DFT results

Compound	Space group	Case	Functional	Remark	Result	lab value
NaTaO3/YScO3 on SrTiO3(001)	-	-	a dielectric-dependent hybrid + SOC	this method failed a lab check: barrier for electrons	conduction band offset of YScO3 with respect to NaTaO3 2.673 eV	-
diamond-cubic silicon	Fd-3m, No. 227	interstitial lanthanum (La(i)) diffusion, charge state +3	HSE06	At the highest saddle the closed shell isn't the lowest electronic state; If the spin changes on the way, to 2 unpaired electrons, the barrier in r2SCAN could be as low as 0.94 eV; If the spin changes on the way, to 2 unpaired electrons, the barrier in HSE06 could be as low as 1.17 eV	ΔEm for 3D migration 1.31 eV	-
CHCl3	P63	at 8 GPa	rVV10	doubtful	hole conductivity effective mass (directional harmonic mean) 2.358 m0	-
Mg23Th6	Fm-3m, No. 225	-	r2SCAN	metallic, and in good metals electrons carry most of the heat	bulk/shear modulus ratio 1.59; longitudinal wave speed cL 4.38 km/s; transverse sound velocity 2.56 km/s; mean sound speed 2.84 km/s; ΘD 289 K; minimum phonon thermal conductivity 0.62 W/(m·K)	-
Fe2Pt2V	C2/m, No. 12	-	r2SCAN	-	net magnetic moment μ 0.90 μB per atom	-
Cu2CdSiTe2S2	C2	-	HSE06 + SOC	-	undoped thermopower S at 900 K with relaxation time inversely proportional to the DOS -830 μV/K	-
O6PtSbSr2	C2/m, No. 12	-	r2SCAN	-	largest spin magnetic moment in an atom-centered sphere 0.39 μ_B	-
SnSe	I4mm	-	r2SCAN+rVV10	-	density ρ 6.10 g/cm³	SnSe (orthorhombic distorted rock salt, Pnma): density = 6.18 g/cm³ (300 K)
hcp Sn	P63/mmc	-	PBEsol	-	electronic MFP λe (T = 300 K) 5.526 nm	-
CdI2-type VCl2	P-3m1	at 300 K	r2SCAN+U+rVV10	-	median heat-carrier speed in the most thermally conductive direction 2.3 km/s; median phonon lifetime (heat-carrying modes, κ_max direction) 10 ps	-
Ir2Ti	Pnma, No. 62	-	HSE06	-	calculated Eg 0.00 eV	-
Au2Ta	Immm, No. 71	-	r2SCAN	-	density ρ 18.57 g/cm³; E_compound − E_competing phases 46 meV per atom; crystal binding energy relative to isolated atoms 4.99 eV atom⁻¹; total DOS at the Fermi energy 0.33 per eV per atom	-
GeI6PbRb2	Fm-3m, No. 225	-	r2SCAN+rVV10	-	E above hull 71 meV per atom; crystal binding energy relative to isolated atoms 2.70 eV atom⁻¹; density ρ 4.54 g/cm³; energy of formation including the spin-orbit interaction -0.918 eV atom⁻¹	-
Ba4O12TiZr3	P4/mmm, No. 123	at 2 GPa	HSE03	-	calculated Eg 2.96 eV	-
Br8Co2CsTl	P-1, No. 2	-	HSE06	-	calculated Eg 1.71 eV	-
DyAs	Fm-3m	-	r2SCAN	-	reflectance at 450 nm 35 %; reflectance at 550 nm 35 %; reflectance at 633 nm 37 %; reflectance at 650 nm 37 %	-
As6K3PaU2	C2/m, No. 12	-	r2SCAN+rVV10	-	net magnetic moment μ 0.00 μB per atom	-
MgO15V6(100)	Cm, No. 8	terminated by O over O and Mg	r2SCAN	-	work function 6.14 eV	-
N2SrZr(10-14)	R-3m, No. 166	-	the study of adsorption in HSE06+D4 (starting from r2SCAN's structures)	at this coverage	E_ads(H) from HSE06+D4 -0.31 eV	-
Br7Ce2Cs	Pnma, No. 62	-	r2SCAN+U	-	C11 12.1 GPa; C12 4.2 GPa; C13 7.1 GPa; C22 37.5 GPa; C23 15.7 GPa; C33 43.4 GPa	-
Cu2SSiTe3Zn	Pc, No. 7	-	M06-SX	-	calculated Eg 1.41 eV	-
Sc3SeTe2	Immm	-	LDA	-	volume per atom 22.3 Å³ per atom	-
Al10Cu2La	Fmmm, No. 69	-	r2SCAN	-	electric field gradient Vzz at La 1.09 ×10²¹ V/m²; ηQ(La) 0.41; magnitude of e²qQ/h at the La site 5.41 MHz; highest NQR transition frequency for La 1.14 MHz; electric field gradient Vzz at Cu -1.84 ×10²¹ V/m²; ηQ(Cu) 0.13	-
brownmillerite Ca2Cr2O5	-	at 300 K	r2SCAN+U	-	phonon frequency at 50% of cumulative κ_lat (grain size 100 nm) 100 cm⁻¹; phonon frequency at 90% of cumulative κ_lat (grain size 100 nm) 376 cm⁻¹	-